Calculations on ordered ScGa0.5Al1.5 (Fmmm) with r2SCAN yield an ε2 at 0.5 eV excluding the intraband (Drude) term of 26, an ε2 at 0.75 eV excluding the intraband (Drude) term of 27, an ε2 at 1 eV excluding the intraband (Drude) term of 29, an ε2 at 1.25 eV excluding the intraband (Drude) term of 28, an ε2 at 1.5 eV excluding the intraband (Drude) term of 27 and an ε2 at 2 eV excluding the intraband (Drude) term of 19.

With Boltzmann equation in r2SCAN+rVV10, we obtain for Tl2BaTe2 (R-3m) (temperature: 300) an average κ_lat (r2SCAN+vdW, 300 K) of 1.13 W/m·K, a smallest eigenvalue of the κL tensor at 300 K (r2SCAN-BTE) of 1.02 W/m·K, a lattice thermal conductivity anisotropy ratio κ_max/κ_min at 300 K (BTE, r2SCAN) of 1.16, an average frequency-normalised phonon linewidth at 300 K (Boltzmann transport, r2SCAN) of 3.70 % and a coherence fraction κC/(κP + κC) at 300 K from r2SCAN BTE calculations of 12.00 %.

With r2SCAN, we obtain for Ba2LaNbO6 (C2/m) an ωLO,max of 664 cm⁻¹.

Calculations on amorphous SiMgON (36.9 at.% Si, 3.6 at.% Mg, 23.8 at.% O and 35.7 at.% N) with r2SCAN+rVV10 (remark: a learned potential made the glass; this method failed its lab check; its conductivities tend to be low) yield a harmonic (Allen-Feldman) thermal conductivity at 100 K of 0.457 W/m·K, a harmonic (Allen-Feldman) thermal conductivity at 150 K of 0.722 W/m·K, a harmonic (Allen-Feldman) thermal conductivity at 200 K of 0.923 W/m·K, a harmonic (Allen-Feldman) thermal conductivity at 250 K of 1.07 W/m·K, a harmonic (Allen-Feldman) thermal conductivity at 400 K of 1.34 W/m·K and a harmonic (Allen-Feldman) thermal conductivity at 500 K of 1.44 W/m·K.

Calculations on a neutral O vacancy in Ag3BiCd2O6 (C2/m) (site 8j at 0.09 0.35 0.33, O-rich) with r2SCAN yield an unrelaxed defect formation energy of 2.36 eV and a change in total magnetic moment of 0.0 μB.

Calculations on TiRuRhIr (Pmmm) with r2SCAN yield a titanium 3d occupation number per atom of 2.8, an occupied Ti 3d band centre relative to EF of -2.37 eV, a ruthenium 4d occupation number per atom of 7.3, an occupied Ru 4d band centre relative to EF of -2.61 eV, a rhodium 4d occupation number per atom of 8.2 and an occupied Rh 4d band centre relative to EF of -2.99 eV.

With r2SCAN+rVV10, we obtain for ZrN(100) [Fm-3m]/AgLaOS(001) [P4/nmm] a minimum interfacial distance of 2.23 Å and a dipole potential step across the interface of -1.88 eV.

Calculations on ThGe2 (Cmmm) with r2SCAN yield an ε1 at 633 nm of 4.4 and an imaginary part of the relative permittivity at 633 nm of 17.